DFT results

Formula & Space group & System & Theory & Remark & Theoretical band gap [eV] & experiment \\
\hline
KAsBrF₃ & No. 2 & - & DFT-HSE06 & - & 5.11 & - \\
Li2MgCrF6 & P1 & - & DFT-HSE06 & - & 4.42 & - \\
Sr₃ScRhO₆ & No. 167 & - & DFT-HSE06 & - & 4.21 & - \\
ordered Sc₀.₅Al₀.₅N & No. 160 & at 8 GPa & DFT-HSE06 & - & 4.22 & - \\
Ca4Fe9O17 & P1 & - & r2SCAN+U & - & 0.34 & - \\
ordered Sr₀.₅Ca₀.₅VO₃ & No. 26 & - & DFT-HSE06 & - & 1.59 & - \\
GePb₃ & No. 122 & - & DFT-HSE06 & - & 0.00 & - \\
C5H8O3S2 & P21/c & - & DFT-HSE06 & - & 4.07 & - \\
Mg₃La₃Pt₂Pd & No. 189 & -0.5% equibiaxial strain in (0001) & SCAN & - & 0.00 & - \\
PuHS & No. 187 & - & DFT-HSE06 & - & 1.09 & - \\
Au₂SbTe & No. 187 & in the Cu₂SbTe lattice & DFT-HSE06 & - & 0.00 & - \\
Cs₂Ag₂HfSe₂S₂ & No. 5 & - & DD-RSH-CAM+SOC & - & 3.68 & - \\
Pr3NbO4Cl6 & P63/m & - & DFT-HSE06 & 4f levels left out & 4.48 & - \\
YMoN₂ & No. 12 & - & DFT-HSE06 & - & 0.00 & - \\
ReCl₆ & No. 148 & - & DFT-HSE06 & - & 0.49 & - \\
defect chalcopyrite CdGa₂Se₄ & - & - & r2SCAN+rVV10 & - & 1.96 & band gap 2.43 eV (defect chalcopyrite, 298 K) \\